(0001) TlScO3 surface (space group R-3) | r²SCAN | surface energy: 0.88 J/m²
(210) ErPdP surface (space group Pnma), terminated by P over Er | r²SCAN | surface energy: 1.08 J/m²
(111) FeCo2B surface (space group Pnma) | r²SCAN | surface energy: 2.69 J/m²
(10-10) Ba4Nb2O9 surface (space group P63/m), terminated by 2 Ba (out of Ba2Nb2) over 2 O, O, O, 2 Nb (out of Ba2Nb2) and 2 O | r²SCAN | surface energy: 0.82 J/m²
Mn4Al2B4O12Te (space group I-42m), (110) surface | r2SCAN+U | surface energy: 0.80 J/m²
(10-10) ThRhSn surface (space group P-62m) | r²SCAN | surface energy: 1.31 J/m²
(001) Pd8Sn2As surface (space group P4/mmm) | LDA | surface energy: 1.63 J/m²
(10-11) W3OsC2 surface (space group P-6m2) | r²SCAN | surface energy: 3.59 J/m²